{"compound": "Si", "system": "Zn-Si pair (Zn_Si–Si_i)", "method": "HSE", "remark": "Zn_Si–Si_i(0) has rearranged away from the named sites; shallow levels aren't counted", "lowest stable charge state q_min [e]": 0}
{"compound": "alpha-CaF2", "system": "vacancy-vacancy pair (VCa–VCa)", "method": "HSE", "remark": "v_Ca–v_Ca(-4) may not be converged; shallow levels aren't counted", "lowest stable charge state q_min [e]": -4}
{"compound": "HfO2", "space_group": "#29", "system": "Mg-Ta pair (MgHf–TaHf)", "method": "HSE", "remark": "some electrons of Mg_Hf–Ta_Hf(-7) may be the host's own; Mg_Hf–Ta_Hf(-7) may not be converged; shallow levels aren't counted", "lowest stable charge state q_min [e]": -7}
{"compound": "ZnTe", "system": "vacancy-vacancy pair (VZn–VZn)", "method": "HSE", "remark": "v_Zn–v_Zn can rearrange into a lower defect; shallow levels aren't counted", "lowest stable charge state q_min [e]": -4}